r2SCAN meta-GGA gives rhombohedral Ba₂CuO₂Cl in R-3m a mean Bader charge (Ba) of 1.54 e, a mean Bader charge (Cu) of 0.42 e, a mean Bader charge (O) of -1.34 e and a mean Bader charge (Cl) of -0.84 e.
r2SCAN meta-GGA gives tetragonal intermetallic Ca₅InGa₂ in I4/mcm a mean Bader charge (Ca) of 1.29 e, a mean Bader charge (In) of -2.84 e and a mean Bader charge (Ga) of -1.82 e.
r2SCAN meta-GGA predicts that orthorhombic Sn₅AsP₄ in Immm has a mean Bader charge (Sn) of 0.89 e, a mean Bader charge (As) of -0.75 e and a mean Bader charge (P) of -0.92 e.
r2SCAN+rVV10 gives LiBC2O4F2·2H2O in P21/c a mean Bader charge (Li) of 0.91 e, a mean Bader charge (H) of 0.63 e, a mean Bader charge (B) of 2.47 e, a mean Bader charge (C) of 1.75 e, a mean Bader charge (O) of -1.28 e and a mean Bader charge (F) of -0.85 e.
r2SCAN+U gives CoGaO3 in R-3 a mean Bader charge (Co) of 1.53 e, a mean Bader charge (Ga) of 1.99 e and a mean Bader charge (O) of -1.17 e.
r2SCAN meta-GGA predicts that Ca2Ir3Sn in R-3m has a mean Bader charge (Ca) of 1.37 e, a mean Bader charge (Ir) of -1.04 e and a mean Bader charge (Sn) of 0.39 e.
r2SCAN+rVV10 predicts that triclinic C₅H₁₀N₂O₇P₂ in P-1 has a mean Bader charge (C) of 0.33 e, a mean Bader charge (H) of 0.40 e, a mean Bader charge (P) of 3.62 e, a mean Bader charge (O) of -1.45 e and a mean Bader charge (N) of -1.35 e.
r2SCAN meta-GGA gives orthorhombic MgZnSnO₄ (magnesium zinc tin oxide) in Imma a mean Bader charge (Mg) of 1.75 e, a mean Bader charge (Zn) of 1.34 e, a mean Bader charge (Sn) of 2.51 e and a mean Bader charge (O) of -1.40 e.
r2SCAN meta-GGA predicts that monoclinic intermetallic WMo₃ in Cm has a mean Bader charge (W) of -0.15 e and a mean Bader charge (Mo) of 0.05 e.
r2SCAN meta-GGA predicts that monoclinic CuP₂S₆ in C2/c has a mean Bader charge (Cu) of 0.66 e, a mean Bader charge (P) of 1.54 e and a mean Bader charge (S) of -0.62 e.
r2SCAN+rVV10 gives orthorhombic barium titanium selenide in C222₁ a mean Bader charge (Ba) of 1.52 e, a mean Bader charge (Ti) of 1.68 e and a mean Bader charge (Se) of -1.07 e.
r2SCAN+rVV10 gives tetragonal Sr₅IrSnN₂ (strontium iridium tin nitride) in P4/mmm a mean Bader charge (Sr) of 1.32 e, a mean Bader charge (Ir) of -0.80 e, a mean Bader charge (Sn) of -2.55 e and a mean Bader charge (N) of -1.62 e.